{"compound": "Ge3Sb4", "space_group": "I-43d", "method": "SevenNet-l3i5 (machine-learned potential)", "cell volume (Z = 4) [Å³]": 803.5, "volume per atom [Å³]": 28.70}
{"compound": "Cd4Sn2SeTe5", "space_group": "P3m1", "method": "PBEsol", "cell volume [Å³]": 328.8, "number of formula units Z": 1}
{"compound": "GaAlB2N4", "space_group": "R3m", "method": "PET-OMAD-S (machine-learned potential)", "cell volume (hexagonal axes) [Å³]": 200.8, "number of atoms in the cell": 24}
{"compound": "AgAu2Cu9", "space_group": "P-3m1", "method": "HSE06", "cell volume (12 atoms) [Å³]": 161.2}
{"compound": "Rh3La7", "space_group": "P6_3mc", "method": "r²SCAN", "cell volume [Å³]": 588.2, "number of formula units Z": 2}
{"compound": "Au2PtSc", "space_group": "P4/mmm", "method": "r²SCAN", "cell volume (4 atoms) [Å³]": 68.97}
{"compound": "SnAlLiTe4", "space_group": "I-4", "method": "r²SCAN+rVV10", "cell volume [Å³]": 462.4, "number of formula units Z": 2}
{"compound": "B1 NaBr", "method": "r²SCANh", "cell volume [Å³]": 206.8, "number of formula units Z": 4, "volume per atom [Å³]": 25.85}
{"compound": "ZnMn4O8", "space_group": "C2/m", "method": "CHGNet 0.3.0 (machine-learned potential)", "cell volume (26 atoms) [Å³]": 309.3, "volume per atom [Å³]": 11.90}
{"compound": "SnZrPb2O6", "space_group": "R3m", "method": "PBE", "cell volume (hexagonal axes) [Å³]": 440.5, "number of atoms in the cell": 30, "volume per atom [Å³]": 14.68}
{"compound": "PtCo2Fe", "space_group": "P4/mmm", "method": "PBEsol", "cell volume (Z = 1) [Å³]": 47.79}
{"compound": "Cu2LaSrGe12", "space_group": "I4/mmm", "method": "r²SCAN", "cell volume (32 atoms) [Å³]": 657.7, "volume per atom [Å³]": 20.55}
{"compound": "Ga5InN6", "space_group": "P3m1", "method": "PET-OMAD-S (machine-learned potential)", "cell volume (12 atoms) [Å³]": 144.5}
{"compound": "SnIn3Au12", "space_group": "P4/mmm", "method": "r²SCAN", "cell volume (16 atoms) [Å³]": 296.7}
{"compound": "Mg6NiPt5", "space_group": "Cmmm", "method": "r²SCAN", "cell volume [Å³]": 364.8, "number of atoms in the cell": 24}
{"compound": "W3Rb", "space_group": "Fm-3m", "method": "PBEsol", "cell volume [Å³]": 284.4, "number of formula units Z": 4}
{"compound": "MoHfSe2Te2", "space_group": "P-6m2", "method": "BEEF-vdW", "cell volume (Z = 1) [Å³]": 157.9}
{"compound": "Bi2Hg3P4", "space_group": "P-1", "method": "r²SCAN+rVV10", "cell volume [Å³]": 910.8, "number of formula units Z": 4, "volume per atom [Å³]": 25.30}
{"compound": "marcasite-type RuAs2", "space_group": "Pnnm", "method": "PBE", "cell volume [Å³]": 103.1, "number of formula units Z": 2}
{"compound": "B5PS4", "space_group": "P3m1", "method": "HSE06", "cell volume [Å³]": 149.7, "number of formula units Z": 1}
{"compound": "W3ZrS7Se", "space_group": "P3m1", "method": "optB88-vdW", "cell volume [Å³]": 234.2, "number of formula units Z": 1}
{"compound": "Sr3Na3AsPSb", "space_group": "P-6", "method": "PBEsol", "cell volume [Å³]": 245.4, "number of atoms in the cell": 9, "volume per atom [Å³]": 27.27}
{"compound": "Ge2SbGaTe4Se", "space_group": "P3m1", "method": "rVV10", "cell volume [Å³]": 260.0, "number of formula units Z": 1}
{"compound": "Pd2SrSi2", "space_group": "I4/mmm", "method": "LDA", "cell volume [Å³]": 176.0, "number of atoms in the cell": 10, "volume per atom [Å³]": 17.60}
{"compound": "PbCd2Se3", "space_group": "I-4m2", "method": "PET-OMAD-S (machine-learned potential)", "cell volume (12 atoms) [Å³]": 376.5}
{"compound": "KPd3Bi4", "space_group": "P-3m1", "method": "r²SCAN+rVV10", "cell volume [Å³]": 212.5, "number of formula units Z": 1}
{"compound": "Ag6Mg4SrBa", "space_group": "P6/mmm", "method": "PBEsol", "cell volume (12 atoms) [Å³]": 271.2}
{"compound": "C6N4", "space_group": "P2_1/c", "method": "rev-vdW-DF2", "cell volume [Å³]": 301.2, "number of atoms in the cell": 20}
{"compound": "RbLiPtF6", "space_group": "P312", "method": "r²SCAN", "cell volume (9 atoms) [Å³]": 148.2, "volume per atom [Å³]": 16.47}
{"compound": "Na2CaSiSTe3", "space_group": "Cm", "method": "PET-OMat-S (machine-learned potential)", "cell volume [Å³]": 466.2, "number of atoms in the cell": 16}
{"compound": "PdGdSbO6", "space_group": "P312", "method": "r²SCAN", "cell volume [Å³]": 116.3, "number of formula units Z": 1}
{"compound": "Cu2CaSi2", "space_group": "I4/mmm", "method": "PET-OMAD-S (machine-learned potential)", "cell volume (Z = 2) [Å³]": 157.1}